Computed values

With HSE06+D3, we obtain for Al1 As1 Se1 Si1 [P3m1] (-1% axial strain in the [11-20] direction) a frequency of the lowest Γ-point optical mode (negative values denote imaginary frequencies) of 68.28 cm^-1.
Calculations on Hf1 Pt1 S2 Se2 [C2/m] with rVV10 yield a frequency of the lowest Γ-point optical mode (negative values denote imaginary frequencies) of -77.83 cm^-1.
With PET-OMat-S (machine-learned potential), we obtain for Hg5 Te7 Zn2 [I-4m2] a frequency of the lowest Γ-point optical mode (negative values denote imaginary frequencies) of 20.42 cm^-1, a directionally averaged lattice thermal conductivity κ_L at 300 K of 1.110 W/(m K), a phonon thermal conductivity κ_ph in the plane normal to c at 300 K of 1.298 W/(m K) and a directionally averaged lattice thermal conductivity at 300 K without isotope scattering of 1.115 W/(m K).
With MACE-MPA-0 (machine-learned potential), we obtain for Ga4 In1 Mg1 S8 [F-43m] a frequency of the lowest Γ-point optical mode (negative values denote imaginary frequencies) of 58.98 cm^-1.
Calculations on Cu4 Hf1 Y1 [P4/mmm] with PET-OMAD-S (machine-learned potential) yield a frequency of the lowest Γ-point optical mode (negative values denote imaginary frequencies) of 77.96 cm^-1.
Calculations on Bi1 Ti2 [I4/mmm] with HSE06 hybrid DFT yield a frequency of the lowest Γ-point optical mode (negative values denote imaginary frequencies) of 70.80 cm^-1.
With r2SCAN meta-GGA, we obtain for CsScS2 [P63/mmc] (-4.5% uniaxial strain along [1-100]) a frequency of the lowest Γ-point optical mode (negative values denote imaginary frequencies) of 47.63 cm^-1.
With PET-MAD-S 1.6 (machine-learned potential), we obtain for C1 In2 N1 Sc4 [P-3m1] a frequency of the lowest Γ-point optical mode (negative values denote imaginary frequencies) of 60.62 cm^-1.
With HSE06 hybrid DFT, we obtain for I6 In1 Na2 Sb1 [R3] a frequency of the lowest Γ-point optical mode (negative values denote imaginary frequencies) of 29.98 cm^-1.
Calculations on S1 Se1 [P1] (+1.5% biaxial strain parallel to (010)) with rVV10 (remark: doubtful: it relaxed to a cell whose proportions differ from the given one's by over 8%) yield a frequency of the lowest Γ-point optical mode (negative values denote imaginary frequencies) of 70.50 cm^-1.
Calculations on Fe1 La2 Sn1 [R3m] with PET-OMat-S (machine-learned potential) (remark: not the ground state) yield a frequency of the lowest Γ-point optical mode (negative values denote imaginary frequencies) of 96.58 cm^-1.
With GGA-PBEsol, we obtain for SrCuPtGa2 [I-4m2] a frequency of the lowest Γ-point optical mode (negative values denote imaginary frequencies) of 37.41 cm^-1.